formula & space group & theory & result \\
\hline
Ba4Pt3Ga & Pmm2, No. 25 & DFT (r2SCAN) & first-neighbor distance r(Pt–Ga) 2.55 Å; shortest Pt–Pt bond length 2.93 Å; first-neighbor distance r(Ba–Pt) 3.23 Å \\
K2UO2(C2O4)(SO4)·3H2O & P-1, No. 2 & r²SCAN+U & first-neighbor distance r(H–O) 0.97 Å; first-neighbor distance r(C–O) 1.25 Å; first-neighbor distance r(S–O) 1.46 Å; first-neighbor distance r(U–O) 1.77 Å; first-neighbor distance r(K–O) 2.68 Å \\
C14H9ClN2O2S & P-1, No. 2 & r²SCAN+rVV10 & first-neighbor distance r(C–H) 1.08 Å; first-neighbor distance r(O–N) 1.22 Å; first-neighbor distance r(C–N) 1.30 Å; shortest C–C bond length 1.38 Å; first-neighbor distance r(C–S) 1.72 Å; first-neighbor distance r(C–Cl) 1.73 Å \\
Ta3W2Pd & P4/mmm & DFT (r2SCAN) & first-neighbor distance r(Ta–W) 2.74 Å; first-neighbor distance r(Ta–Pd) 2.83 Å \\
HfPtAuZn & F-43m, No. 216 & DFT (r2SCAN) & first-neighbor distance r(Hf–Au) 2.80 Å; first-neighbor distance r(Hf–Pt) 2.80 Å; first-neighbor distance r(Pt–Zn) 2.80 Å \\
Ba2Pd3InSb4 & P-4m2, No. 115 & r²SCAN+rVV10 & first-neighbor distance r(Pd–Sb) 2.68 Å; first-neighbor distance r(In–Sb) 2.88 Å; first-neighbor distance r(Ba–Sb) 3.60 Å \\
CsIrO4 & C2/c, No. 15 & DFT (r2SCAN) & first-neighbor distance r(Ir–O) 1.75 Å; first-neighbor distance r(Cs–O) 3.05 Å \\
CuNiAuO4 & Imma & r²SCAN+U & first-neighbor distance r(Cu–O) 1.97 Å; first-neighbor distance r(Au–O) 2.03 Å; first-neighbor distance r(Ni–O) 2.04 Å \\
Pd5Pt4Ag & P4/mmm & DFT (r2SCAN) & shortest Ag–Ag bond length 2.77 Å; shortest Pd–Pd bond length 2.77 Å; first-neighbor distance r(Pd–Pt) 2.77 Å \\
BiSc3N2 & P63/mmc & DFT (r2SCAN) & first-neighbor distance r(Sc–N) 2.20 Å; first-neighbor distance r(Bi–Sc) 3.11 Å \\
YRh2In & P4/mmm, No. 123 & DFT (r2SCAN) & first-neighbor distance r(Rh–In) 2.81 Å; first-neighbor distance r(Y–Rh) 2.93 Å \\
Sc5BS4 & I4/m, No. 87 & DFT (r2SCAN) & first-neighbor distance r(Sc–B) 2.37 Å; first-neighbor distance r(Sc–S) 2.59 Å \\
ordered Sr0.25Ca0.75Pd2 & R3m, No. 160 & DFT (r2SCAN) & shortest Pd–Pd bond length 2.71 Å; first-neighbor distance r(Ca–Pd) 3.14 Å; first-neighbor distance r(Sr–Pd) 3.20 Å \\
Hf4Mn3Ru & P4/mmm & DFT (r2SCAN) & first-neighbor distance r(Hf–Mn) 2.68 Å; first-neighbor distance r(Hf–Ru) 2.79 Å \\
ordered PbTe0.25Se0.75 & Cmmm, No. 65 & r²SCAN+rVV10 & first-neighbor distance r(Pb–Se) 3.05 Å; first-neighbor distance r(Pb–Te) 3.18 Å \\
La3HfP4 & Cmmm, No. 65 & DFT (r2SCAN) & first-neighbor distance r(Hf–P) 2.73 Å; first-neighbor distance r(La–P) 2.92 Å \\